{"compound": "Ga3ZnY2", "space_group": "Imm2", "method": "r²SCAN", "average atomic basin volume of yttrium from Bader analysis [Å³]": 16.5, "average atomic basin volume of zinc from Bader analysis [Å³]": 19.8, "average atomic basin volume of gallium from Bader analysis [Å³]": 22.8}
{"compound": "SnAlRu2", "space_group": "P4/mmm", "method": "r²SCAN", "average atomic basin volume of ruthenium from Bader analysis [Å³]": 19.5, "average atomic basin volume of aluminum from Bader analysis [Å³]": 5.9, "average atomic basin volume of tin from Bader analysis [Å³]": 14.4}
{"compound": "MnBa3N3", "space_group": "P63/m", "method": "r²SCAN", "average atomic basin volume of barium from Bader analysis [Å³]": 29.4, "average atomic basin volume of manganese from Bader analysis [Å³]": 14.4, "average atomic basin volume of nitrogen from Bader analysis [Å³]": 17.6}
{"compound": "AgPdZrMg", "space_group": "F-43m", "method": "r²SCAN", "average atomic basin volume of magnesium from Bader analysis [Å³]": 6.0, "average atomic basin volume of zirconium from Bader analysis [Å³]": 14.9, "average atomic basin volume of palladium from Bader analysis [Å³]": 26.9, "average atomic basin volume of silver from Bader analysis [Å³]": 24.8}
{"compound": "Sn2MgBa", "space_group": "Pnma", "method": "r²SCAN", "average atomic basin volume of barium from Bader analysis [Å³]": 30.6, "average atomic basin volume of magnesium from Bader analysis [Å³]": 8.9, "average atomic basin volume of tin from Bader analysis [Å³]": 43.8}
{"compound": "Ca3Sr5Ba4", "space_group": "P-1", "method": "r²SCAN", "average atomic basin volume of barium from Bader analysis [Å³]": 52.0, "average atomic basin volume of strontium from Bader analysis [Å³]": 48.0, "average atomic basin volume of calcium from Bader analysis [Å³]": 74.1}
{"compound": "Bi2Ba3Na3As", "space_group": "P-62m", "method": "r2SCAN+rVV10", "average atomic basin volume of sodium from Bader analysis [Å³]": 11.5, "average atomic basin volume of barium from Bader analysis [Å³]": 32.4, "average atomic basin volume of bismuth from Bader analysis [Å³]": 60.7, "average atomic basin volume of arsenic from Bader analysis [Å³]": 57.7}
{"compound": "PtSc6P2S3", "space_group": "C2/m", "method": "r²SCAN", "average atomic basin volume of scandium from Bader analysis [Å³]": 10.6, "average atomic basin volume of platinum from Bader analysis [Å³]": 29.6, "average atomic basin volume of phosphorus from Bader analysis [Å³]": 26.7, "average atomic basin volume of sulfur from Bader analysis [Å³]": 25.4}
{"compound": "Mg2Ag5Au", "space_group": "Pbam", "method": "r²SCAN", "average atomic basin volume of magnesium from Bader analysis [Å³]": 6.1, "average atomic basin volume of silver from Bader analysis [Å³]": 20.5, "average atomic basin volume of gold from Bader analysis [Å³]": 24.9}
{"compound": "NiCo2Hf", "space_group": "P4/mmm", "method": "r²SCAN", "average atomic basin volume of hafnium from Bader analysis [Å³]": 12.0, "average atomic basin volume of cobalt from Bader analysis [Å³]": 12.9, "average atomic basin volume of nickel from Bader analysis [Å³]": 13.3}
{"compound": "Bi2ZnSr2", "space_group": "Cmc21", "method": "r2SCAN+rVV10", "average atomic basin volume of strontium from Bader analysis [Å³]": 21.7, "average atomic basin volume of zinc from Bader analysis [Å³]": 20.9, "average atomic basin volume of bismuth from Bader analysis [Å³]": 51.0}
{"compound": "C14H23NO2", "space_group": "P-1", "method": "r2SCAN+rVV10", "average atomic basin volume of carbon from Bader analysis [Å³]": 9.3, "average atomic basin volume of hydrogen from Bader analysis [Å³]": 6.3, "average atomic basin volume of oxygen from Bader analysis [Å³]": 16.5, "average atomic basin volume of nitrogen from Bader analysis [Å³]": 12.7}
{"compound": "C9H11Cu2N15", "space_group": "P-1", "method": "r2SCAN+rVV10", "average atomic basin volume of copper from Bader analysis [Å³]": 11.1, "average atomic basin volume of carbon from Bader analysis [Å³]": 10.1, "average atomic basin volume of nitrogen from Bader analysis [Å³]": 13.7, "average atomic basin volume of hydrogen from Bader analysis [Å³]": 5.3}
{"compound": "Co2SrGeAs", "space_group": "I4mm", "method": "r²SCAN", "average atomic basin volume of strontium from Bader analysis [Å³]": 17.9, "average atomic basin volume of cobalt from Bader analysis [Å³]": 13.9, "average atomic basin volume of germanium from Bader analysis [Å³]": 20.9, "average atomic basin volume of arsenic from Bader analysis [Å³]": 22.4}
{"compound": "Sn2Co2Ba", "space_group": "C2/c", "method": "r²SCAN", "average atomic basin volume of barium from Bader analysis [Å³]": 27.8, "average atomic basin volume of cobalt from Bader analysis [Å³]": 17.9, "average atomic basin volume of tin from Bader analysis [Å³]": 29.2}
{"compound": "TmNd2Na3Te6", "space_group": "C2/m", "method": "r2SCAN+rVV10", "average atomic basin volume of sodium from Bader analysis [Å³]": 10.1, "average atomic basin volume of neodymium from Bader analysis [Å³]": 21.2, "average atomic basin volume of thulium from Bader analysis [Å³]": 16.7, "average atomic basin volume of tellurium from Bader analysis [Å³]": 49.1}
{"compound": "Na2NiFeF7", "space_group": "Imma", "method": "r2SCAN+U", "average atomic basin volume of sodium from Bader analysis [Å³]": 9.0, "average atomic basin volume of nickel from Bader analysis [Å³]": 8.5, "average atomic basin volume of iron from Bader analysis [Å³]": 7.3, "average atomic basin volume of fluorine from Bader analysis [Å³]": 14.9}
{"compound": "BaScMgSn2", "space_group": "I-4m2", "method": "r²SCAN", "average atomic basin volume of barium from Bader analysis [Å³]": 30.1, "average atomic basin volume of scandium from Bader analysis [Å³]": 14.9, "average atomic basin volume of magnesium from Bader analysis [Å³]": 8.7, "average atomic basin volume of tin from Bader analysis [Å³]": 48.5}
{"compound": "Zr4PS5", "space_group": "C2/m", "method": "r²SCAN", "average atomic basin volume of zirconium from Bader analysis [Å³]": 13.0, "average atomic basin volume of phosphorus from Bader analysis [Å³]": 22.9, "average atomic basin volume of sulfur from Bader analysis [Å³]": 27.4}
{"compound": "Cs4H2ClF", "space_group": "Imma", "method": "r2SCAN+rVV10", "average atomic basin volume of cesium from Bader analysis [Å³]": 40.1, "average atomic basin volume of hydrogen from Bader analysis [Å³]": 20.9, "average atomic basin volume of chlorine from Bader analysis [Å³]": 36.1, "average atomic basin volume of fluorine from Bader analysis [Å³]": 20.2}
{"compound": "lanthanum aluminium oxide (LaAlO3)", "space_group": "I4/mcm", "method": "r²SCAN", "average atomic basin volume of lanthanum from Bader analysis [Å³]": 16.6, "average atomic basin volume of aluminum from Bader analysis [Å³]": 3.1, "average atomic basin volume of oxygen from Bader analysis [Å³]": 11.6}
{"compound": "Pd2Mg2CaAs2", "space_group": "R-3m", "method": "r²SCAN", "average atomic basin volume of calcium from Bader analysis [Å³]": 14.4, "average atomic basin volume of magnesium from Bader analysis [Å³]": 5.9, "average atomic basin volume of palladium from Bader analysis [Å³]": 24.3, "average atomic basin volume of arsenic from Bader analysis [Å³]": 28.2}
{"compound": "Zn3MgCs2F12", "space_group": "R-3m", "method": "r²SCAN", "average atomic basin volume of cesium from Bader analysis [Å³]": 36.9, "average atomic basin volume of magnesium from Bader analysis [Å³]": 4.4, "average atomic basin volume of zinc from Bader analysis [Å³]": 7.5, "average atomic basin volume of fluorine from Bader analysis [Å³]": 14.3}
{"compound": "Cu2NiY2", "space_group": "C2/m", "method": "r²SCAN", "average atomic basin volume of yttrium from Bader analysis [Å³]": 16.6, "average atomic basin volume of nickel from Bader analysis [Å³]": 19.2, "average atomic basin volume of copper from Bader analysis [Å³]": 21.4}